Computed values

- Fe4O8Si (P-1, triclinic): PBE+U conventional cell volume 147.2 Å³, number of formula units Z 1
- cubic SrHfO3 (Pm-3m): PBE unit cell volume (5 atoms) 71.83 Å³
- GaInN2 (P3m1, trigonal): SevenNet-0 (machine-learned potential) unit cell volume 55.46 Å³, number of formula units Z 1, volume per atom 13.87 Å³
- EuSb3O8 (C2): r2SCAN unit cell volume 305.0 Å³, number of atoms in the cell 24
- NiAs-type molybdenum mononitride (P63/mmc, hexagonal): PBE unit cell volume (4 atoms) 40.93 Å³, volume per atom 10.23 Å³
- Mg2Pt (Fm-3m, cubic): LDA volume of the conventional unit cell 233.3 Å³, number of formula units Z 4, volume per atom 19.44 Å³
- Fe5GaSi2 (I4/mmm, tetragonal): PET-OMat-S (machine-learned potential) volume of the conventional unit cell 175.2 Å³, number of atoms in the cell 16
- Bi6O12Ru (R-3, rhombohedral): r2SCAN conventional cell volume (hexagonal axes, Z = 3) 854.4 Å³, volume per atom 14.99 Å³
- FeGaO3 (R-3, rhombohedral): SevenNet-0 (machine-learned potential) volume of the unit cell (hexagonal axes) 309.5 Å³, number of atoms in the cell 30, volume per atom 10.32 Å³
- MoSi8VW2 (Cmmm, orthorhombic): HSE06 conventional cell volume 314.4 Å³, number of formula units Z 2
- Rh4ScSi2 (P42/mnm, tetragonal): PBE volume of the conventional unit cell (Z = 2) 212.0 Å³
- AsAu3 (Pm-3m, cubic): r2SCAN+D3(BJ) volume of the unit cell 115.1 Å³, number of atoms in the cell 4, volume per atom 28.76 Å³